Calculated properties

SevenNet-l3i5 (machine-learned potential) run on CdCoCu4O6 in Pmm2 (remark: not the ground state; without LO-TO splitting) finished: highest optical phonon frequency at Γ = 505 cm-1
HSE06 run on HgMg3N2O in P4/mmm, no. 123 (remark: without LO-TO splitting) finished: highest optical phonon frequency at Γ = 668 cm-1